First-principles data

Crystal  Symmetry  Functional  Result  lab value
SrCo4In6  Fmm2  r2SCAN meta-GGA  energy above hull 103 meV/atom; cohesive energy 3.28 eV/atom; states at Fermi level 0.15 per eV per atom; unenhanced Sommerfeld coefficient 3.7 mJ/(mol K²); density 7.43 g/cm³  -
bcc tin (Sn)  -  r2SCAN meta-GGA  energy above hull 246 meV/atom; cohesive energy 3.01 eV/atom; states at Fermi level 0.55 per eV per atom; unenhanced Sommerfeld coefficient 1.30 mJ/(mol K²); density 7.35 g/cm³; formation energy with spin-orbit coupling 0.251 eV/atom  Sn (I41/amd): cohesive energy = 302.1 kJ/mol, or 3.131 eV per atom (enthalpy of atomization at 298 K), Sommerfeld coefficient = 1.8 mJ/(mol K²) (normal state, low-temperature calorimetry); Sn (gray, Fd-3m): formation enthalpy = -0.5 kcal/mol (298 K); Sn (white tin (β, body-centred tetragonal), I41/amd): density = 7.3 g/cm³
RbAm(NH2)3  C2/c  r2SCAN meta-GGA  energy above hull 40 meV/atom; cohesive energy 3.34 eV/atom; states at Fermi level 0.09 per eV per atom; unenhanced Sommerfeld coefficient 2.3 mJ/(mol K²); density 4.38 g/cm³; formation energy with spin-orbit coupling -0.476 eV/atom  -
CaTi₅O₁₁  No. 62  r2SCAN meta-GGA  vibrational entropy (50 K) 12 J/(mol K); vibrational entropy (100 K) 58 J/(mol K); vibrational entropy (200 K) 182 J/(mol K); vibrational entropy (298 K) 294 J/(mol K); vibrational entropy (600 K) 546 J/(mol K); vibrational entropy (1000 K) 750 J/(mol K)  -
Mg₂HfSn  No. 123  r2SCAN meta-GGA  energy above hull 82 meV/atom; cohesive energy 3.43 eV/atom; states at Fermi level 0.41 per eV per atom; unenhanced Sommerfeld coefficient 3.92 mJ/(mol K²); density 6.87 g/cm³; formation energy with spin-orbit coupling -0.170 eV/atom  -
Ti₂WB₆  No. 166  PBEsol+DMFT  electronic heat capacity coefficient γ 6.264 mJ/(mol K²)  -
YZr₄Mn₅  No. 123  PBEsol+DMFT  electronic heat capacity coefficient γ 100.2 mJ/(mol K²)  -
Y₃Cu₈In  No. 160  r2SCAN meta-GGA  energy above hull 85 meV/atom; cohesive energy 4.03 eV/atom; states at Fermi level 0.48 per eV per atom; unenhanced Sommerfeld coefficient 13.4 mJ/(mol K²); density 7.60 g/cm³  -
ScPdCuGa  No. 216  r2SCAN meta-GGA  energy above hull 53 meV/atom; cohesive energy 4.33 eV/atom; states at Fermi level 0.48 per eV per atom; unenhanced Sommerfeld coefficient 4.56 mJ/(mol K²); density 7.73 g/cm³  -
Heusler Co2FeGe  Fm-3m  r2SCAN meta-GGA  isochoric heat capacity (50 K) 12.8 J/(mol K); isochoric heat capacity (100 K) 49.6 J/(mol K); isochoric heat capacity (200 K) 82.0 J/(mol K); isochoric heat capacity (298 K) 91.2 J/(mol K); isochoric heat capacity (600 K) 97.6 J/(mol K); isochoric heat capacity (1000 K) 98.8 J/(mol K)  -
EuPuF₆  No. 166  r2SCAN+U  energy above hull 121 meV/atom; states at Fermi level 1.02 per eV per atom; unenhanced Sommerfeld coefficient 19.20 mJ/(mol K²); density 4.53 g/cm³  -
Y₃Ru₄Ga₄  No. 71  r2SCAN meta-GGA  energy above hull 85 meV/atom; cohesive energy 4.93 eV/atom; states at Fermi level 0.57 per eV per atom; unenhanced Sommerfeld coefficient 14.9 mJ/(mol K²); density 7.76 g/cm³  -